Q: What does r²SCAN+rVV10 give for monoclinic BaCuSiTe₃ (space group Pc)?
A: The theoretical band gap is 1.64 eV.
As measured, BaCuSiTe3 (monoclinic) has a band gap of 1.65 eV.

Task: estimate the DFT (r2SCAN) result for tetragonal YMg₂Zn₂ (space group I4/mmm).
Answer: field gradient Vzz (Zn) -2.33 ×10²¹ V/m², field gradient's asymmetry (Zn) 0.00, quadrupole coupling size (Zn) 6.87 MHz and highest NQR line (Zn) 2.06 MHz

Task: estimate the DFT (r2SCAN) result for monoclinic Sr₃MoO₆ (space group C2/m) ([010] axis strained uniaxially by -2.25%).
Answer: energy relative to the unstrained cell 3.164 meV/atom and uniaxial stress, positive in tension -2.912 GPa

Task: estimate the DFT (r2SCAN) result for Cu2MgAsSe4 (space group I-42m).
Answer: field gradient's asymmetry (As) 0.00, quadrupole coupling size (As) 16.6 MHz, highest NQR line (As) 8.32 MHz, field gradient Vzz (Se) 29.9 ×10²¹ V/m² and field gradient's asymmetry (Se) 0.14

Q: What does r²SCAN+rVV10 give for an Ir-for-Pd substitution in orthorhombic MgPdNiO₄ (space group Imma) (substituted fraction x = 1/4)?
A: The substitution energy is -0.69 eV.

Task: estimate the DFT (r2SCAN) result for orthorhombic Ca₂ZnAs₂ (space group Cmc2₁).
Answer: volume 23.7 Å³/atom

Q: What does r²SCAN+rVV10 give for rhombohedral Na₄Ce₃PaTe₈ (space group R-3m)?
A: The electrons per atom (filled shells, Te 5s) is 1.7, the band centre from the Fermi level (filled shells, Te 5s) is -11.53 eV, the electrons per atom (filled shells, Te 5p) is 4.7 and the band centre from the Fermi level (filled shells, Te 5p) is -3.13 eV.

Task: estimate the hybrid DFT (HSE06) result for anti-Ruddlesden-Popper Ca4Sb2O (space group I4/mmm).
Answer: theoretical band gap 1.54 eV

Q: What does DFT (r2SCAN) give for Nd3S4 (space group I4/mmm)?
A: The density is 4.98 g/cm³, the energy above competing phases is 68 meV/atom and the states at Fermi level is 0.24 per eV per atom.
Measurements on Nd3S4 (I-43d) find a density of 5.91 g/cm³ (pycnometry).

Q: What does DFT (r2SCAN) give for monoclinic FrRh₅S₈ (space group C2/m)?
A: The volume is 19.3 Å³/atom.

Task: estimate the DFT (r2SCAN) result for orthorhombic Sc₂Ni₄Zn₃ (space group Cmce).
Answer: interband ε2 (3 eV) 13 and interband ε2 (5 eV) 5.3

Q: What does DFT (r2SCAN) give for rhombohedral Ca₅Y₃S₈ (space group R-3m)?
A: The mean Bader charge (Ca) is 1.45 e, the mean Bader charge (Y) is 1.84 e and the mean Bader charge (S) is -1.60 e.

Task: estimate the r²SCAN with HSE06 band edges result for a Ba vacancy in cubic Ba₂ZrTiO₆ (space group Fm-3m) (in the growth regime where the defect forms most readily).
Answer: formation energy with Fermi level in mid gap 1.24 eV

Task: estimate the DFT (r2SCAN) result for ZnH4C4O4 (space group C2/c).
Answer: bulk over shear modulus 1.99, longitudinal sound speed 3.39 km/s, transverse sound speed 1.86 km/s, mean sound speed 2.07 km/s, Debye temperature 283 K and minimum lattice thermal conductivity 0.83 W/(m K)

Q: What does DFT (r2SCAN) give for cubic CuAgSb (space group F-43m)?
A: The interband ε2 (3 eV) is 28 and the interband ε2 (5 eV) is 5.2.

Task: estimate the r²SCAN+rVV10 result for rhombohedral Y₈AuTe₄Se₃ (space group R-3m).
Answer: mean interband ε2 from 800 to 2500 nm 22

Task: estimate the DFT (r2SCAN) result for Gd5O4(SeO3)2Cl3 (space group C2/m).
Answer: largest spin moment within a sphere 6.87 μB

Task: estimate the DFT (r2SCAN) result for the complex formed by a Se-for-As substitution and an As vacancy in zinc-blende gallium(III) arsenide (remark: the host may rearrange around Se_As–v_As(0); Se_As–v_As can rearrange into a lower defect).
Answer: metastable transition level above valence band (+1/0) 0.19 eV and metastable transition level above valence band (0/-1) 1.04 eV

Task: estimate the G0W0+BSE result for delafossite YCuO2 (space group R-3m) (-1.2% biaxial strain in the (10-10) plane).
Answer: binding energy of the lowest direct exciton 0.844 eV, energy of the lowest bright exciton 3.302 eV and refractive index at 589 nm with excitons 2.419

Task: estimate the DFT (r2SCAN) result for ScNiIr2 (space group P4/mmm).
Answer: field gradient Vzz (Sc) -1.30 ×10²¹ V/m², field gradient's asymmetry (Sc) 0.00, quadrupole coupling size (Sc) 6.92 MHz, highest NQR line (Sc) 1.48 MHz, field gradient Vzz (Ni) 1.93 ×10²¹ V/m² and field gradient's asymmetry (Ni) 0.00

Q: What does hybrid DFT (HSE06) give for monoclinic Zn₃Al (space group C2/m) ((010) plane strained biaxially by +1%)?
A: The lowest optical phonon at the zone centre (negative if imaginary) is 76.09 cm⁻¹.

Q: What does PET-OMat-S (machine-learned potential) give for rhombohedral GeSi₈C (space group R3m) (lattice parameters set to SnSi₈C values)?
A: The lowest optical phonon at the zone centre (negative if imaginary) is 73.11 cm⁻¹.

Q: What does DFT (r2SCAN) give for cubic FeIr₇ (space group Fm-3m)?
A: The log moment slope with log volume is 0.58 and the hydrostatic bulk modulus is 344 GPa.

Task: estimate the DFT (r2SCAN) result for monoclinic Co₃Ni₄Rh (space group C2/m).
Answer: elastic constant (C11) 394 GPa, elastic constant (C12) 123 GPa, elastic constant (C13) 140 GPa, elastic constant (C22) 375 GPa, elastic constant (C23) 176 GPa and elastic constant (C33) 370 GPa